Calculated properties

We ran r2SCAN on Ga1 O2 P1 S2 in P1, #1 and found that its average electron effective mass is 0.94 mₑ.
When Br6 Pb2 Ra1 in P-31m, #162 is calculated with r2SCAN+rVV10, the average electron effective mass is 0.53 mₑ.
We ran r2SCAN+rVV10 on Br8 Cd1 Mg3 in R-3m, #166 and found that its average electron effective mass is 0.40 mₑ.
When O12 Th1 V4 in I4₁/acd, #142 is calculated with r2SCAN, the average electron effective mass is 6.50 mₑ.
We ran r2SCAN on half-Heusler HoNiSb and found that its average electron effective mass is 0.65 mₑ.
When F6 In1 K1 Zn1 in P-31c, #163 is calculated with r2SCAN, the average electron effective mass is 0.64 mₑ.
When C16H16Ag2F6N2O6S4 in P-1 is calculated with r2SCAN+rVV10, the average electron effective mass is 4.10 mₑ.
We ran r2SCAN+rVV10 on Ba3 S1 Te2 in P-3m1, #164 and found that its average electron effective mass is 0.41 mₑ.
We ran r2SCAN on Bi1 F5 Tl2 in Immm, #71 and found that its average electron effective mass is 0.77 mₑ.
We ran r2SCAN on Cs4 H4 S3 Te1 in Cm, #8 and found that its average electron effective mass is 0.51 mₑ.
We ran BEEF-vdW on Sb1 Sc3 Se2 Te4 in Pm, #6 and found that its average electron effective mass is 0.79 mₑ.
When Cl4 Cu4 I2 Na1 Rb1 in Pm, #6 is calculated with SG4, the average electron effective mass is 0.36 mₑ.
We ran r2SCAN on AgAlSiO4 in I-4 and found that its average electron effective mass is 0.46 mₑ.
When Ag2 Bi1 Br2 I4 Tl1 in P1, #1 is calculated with r2SCAN, the average electron effective mass is 0.48 mₑ.
We ran r2SCAN+U on Cr1 Fe2 Mn3 O24 P6 in P1, #1 and found that its average electron effective mass is 1.40 mₑ.
We ran rSCAN on rhombohedral Se in R-3, #148 and found that its average electron effective mass is 0.59 mₑ.
When Cd1 Cs1 Li1 O2 in C2/m, #12 is calculated with mBJ, the average electron effective mass is 0.44 mₑ.
When H1 Hf1 I1 Te1 in R3m, #160 is calculated with rVV10, the average electron effective mass is 0.50 mₑ.
We ran HSE06 on Mg4 Se5 Sn1 in R-3m, #166 (shear strain of +3.38% between the [0001] and [11-20] directions) (remark: doubtful) and found that its average electron effective mass is 0.27 mₑ.
When Cu3InTiS4 in P21/m is calculated with r2SCAN, the average electron effective mass is 1.60 mₑ.
When O4 Rb5 Sc1 in Pmmn, #59 is calculated with r2SCAN, the average electron effective mass is 0.53 mₑ.
When Ca1 O5 V2 in Pmmn, #59 is calculated with r2SCAN+U, the average electron effective mass is 4.00 mₑ.
We ran HSE06 on tetragonal AgInS₂ (uniaxial ε_[110] = -1.5%, ε_⊥ = 0) and found that its average electron effective mass is 0.16 mₑ.
We ran r2SCAN+U+rVV10 on Br5 Mn1 Rb1 Sn1 in C2/c, #15 and found that its average electron effective mass is 1.80 mₑ.